AlCu$_{3}$Ni$_{2}$O$_{6}$ in C2/m
functional: SCAN+rVV10
net magnetic moment μ: 0.17 Bohr magnetons per atom

La$_{2}$NiO$_{6}$Rh in P2$_{1}$/c
functional: r²SCAN
net magnetic moment μ: 0.00 Bohr magnetons per atom

Co$_{2}$Fe in P4/mmm
functional: r²SCAN
net magnetic moment μ: 2.21 Bohr magnetons per atom

Al$_{3}$GdPd$_{2}$ in P6/mmm
functional: r²SCAN
net magnetic moment μ: 0.00 Bohr magnetons per atom

F$_{6}$Mn$_{2}$Sr in P$\bar{3}$1m
functional: r²SCAN
net magnetic moment μ: 1.11 Bohr magnetons per atom

Co$_{2}$Pt$_{2}$Rh$_{3}$ in R3m
functional: GAM
net magnetic moment μ: 0.94 Bohr magnetons per atom

HgS$_{3}$Zn$_{2}$ in Fdd2
functional: r²SCAN
net magnetic moment μ: 0.00 Bohr magnetons per atom

FeO$_{6}$PdSb in P$\bar{3}$1c
functional: r2SCAN+U
net magnetic moment μ: 0.00 Bohr magnetons per atom